DFT results

When AlB₂ (#191) (-0.5% axial strain in the [0001] direction) is calculated with MACE-MPA-0 (machine-learned potential), the E_strained − E_unstrained is 0.186 meV/atom and the σ_uniaxial (tensile > 0) is -1.429 GPa.
We ran PET-OMat-S (machine-learned potential) on Cd₅SeTe₄ (#160) ((0001)-plane biaxial strain: -3%, cell clamped out of plane) and found that its E_strained − E_unstrained is 17.63 meV/atom and its average in-plane normal stress (+ tensile, − compressive) is -2.875 GPa.
When CsMnC3N3 (Fm-3m) (-1.5% uniaxial strain along [111]) is calculated with PET-OMat-S (machine-learned potential), the E_strained − E_unstrained is 0.305 meV/atom and the σ_uniaxial (tensile > 0) is -0.425 GPa.
We ran PET-OMat-S (machine-learned potential) on AlB2-type ScZn₂ ((0001)-plane biaxial strain: -3%, cell clamped out of plane) and found that its E_strained − E_unstrained is 23.01 meV/atom and its average in-plane normal stress (+ tensile, − compressive) is -7.576 GPa.
When Ca₂AuO₂Cl (#166) (biaxial ε_∥ = -1%, (0001) plane) is calculated with rSCAN, the E_strained − E_unstrained is 1.578 meV/atom and the average in-plane normal stress (+ tensile, − compressive) is -1.274 GPa.
We ran rVV10 on SiTe (#5) (under uniaxial strain of +1% in the [100] direction, other dimensions fixed) and found that its E_strained − E_unstrained is 0.376 meV/atom and its σ_uniaxial (tensile > 0) is 0.367 GPa.
When NiAs-type MgSe (#194) (biaxial ε_∥ = +1%, (0001) plane) is calculated with vdW-DF-C09, the E_strained − E_unstrained is 1.799 meV/atom and the average in-plane normal stress (+ tensile, − compressive) is 1.368 GPa.
When Si₂CN₄ (#41) (+2.4% axial strain in the [100] direction) is calculated with r²SCAN, the E_strained − E_unstrained is 3.413 meV/atom and the σ_uniaxial (tensile > 0) is 3.489 GPa.
We ran rigid-ion Morse (force field) on alpha-PbO2-type GeO₂ (+1.5% shear deformation between [010] and [100]) and found that its E_strained − E_unstrained is 0.793 meV/atom and its stress in shear is 1.819 GPa.
When B19 TiPt ((100)-plane biaxial strain: +2%, cell clamped out of plane) is calculated with PET-MAD-S 1.6 (machine-learned potential), the E_strained − E_unstrained is 15.01 meV/atom and the average in-plane normal stress (+ tensile, − compressive) is 7.317 GPa.
We ran rVV10 on Sn3O4 (P21/c) (-1% uniaxial strain along [001]) and found that its E_strained − E_unstrained is 0.403 meV/atom and its σ_uniaxial (tensile > 0) is -0.725 GPa.
When HgSc4As4Se (R3m) (+1.5% uniaxial strain along [11-20]) is calculated with GGA-PBEsol, the E_strained − E_unstrained is 0.324 meV/atom and the σ_uniaxial (tensile > 0) is 0.234 GPa.
We ran vdW-DF2 on antifluorite Mg₂Ge (#225) ((111)-plane biaxial strain: +2%, cell clamped out of plane) and found that its E_strained − E_unstrained is 5.819 meV/atom and its average in-plane normal stress (+ tensile, − compressive) is 1.983 GPa.
When WRh (Pmma) (-1.2% biaxial strain in the (010) plane) is calculated with r²SCAN (remark: doubtful), the E_strained − E_unstrained is 9.074 meV/atom.
We ran N12 on In₄BNP₄ (#160) (-1.2% axial strain in the [0001] direction) and found that its E_strained − E_unstrained is 1.560 meV/atom and its σ_uniaxial (tensile > 0) is -2.003 GPa.
We ran PET-OMat-S (machine-learned potential) on SrMg₂N₂ (#164) (+1.5% axial strain in the [1-100] direction) and found that its E_strained − E_unstrained is 1.663 meV/atom and its σ_uniaxial (tensile > 0) is 2.414 GPa.
When R-Nb₂O₅ (-3% axial strain in the [001] direction) is calculated with r²SCAN+D3(BJ)-ATM, the E_strained − E_unstrained is 10.24 meV/atom and the σ_uniaxial (tensile > 0) is -8.453 GPa.
When AlGaTeSSe (#7) (+1.12% shear deformation between [100] and [010]) is calculated with PET-OMat-S+D3(BJ) (machine-learned potential), the E_strained − E_unstrained is 0.258 meV/atom and the stress in shear is 0.258 GPa.
When alpha-GaN (+2.4% axial strain in the [1-100] direction) is calculated with GFN1-xTB (tight binding), the E_strained − E_unstrained is 3.351 meV/atom and the σ_uniaxial (tensile > 0) is 3.450 GPa.
When rock salt CdS (#225) (under uniaxial strain of +1% in the [111] direction, other dimensions fixed) is calculated with MACE-MPA-0 (machine-learned potential), the E_strained − E_unstrained is 0.713 meV/atom and the σ_uniaxial (tensile > 0) is 1.090 GPa.
When cubic K₃AlF₆ (biaxial ε_∥ = +2%, (001) plane) is calculated with GGA-PBEsol, the E_strained − E_unstrained is 3.056 meV/atom and the average in-plane normal stress (+ tensile, − compressive) is 1.903 GPa.
When Ga₄N₃As (#156) (-1.5% axial strain in the [1-100] direction) is calculated with PET-MAD-S 1.6 (machine-learned potential), the E_strained − E_unstrained is 1.478 meV/atom and the σ_uniaxial (tensile > 0) is -2.344 GPa.
We ran r²SCAN on KNaMg2Si4O10F2 (C2/m) (-3% uniaxial strain along [100]) and found that its E_strained − E_unstrained is 7.410 meV/atom and its σ_uniaxial (tensile > 0) is -6.493 GPa.
We ran SevenNet-l3i5 (machine-learned potential) on V₂Pt₃Zn (#123) (+0.75% axial strain in the [001] direction) and found that its E_strained − E_unstrained is 0.351 meV/atom and its σ_uniaxial (tensile > 0) is 1.017 GPa.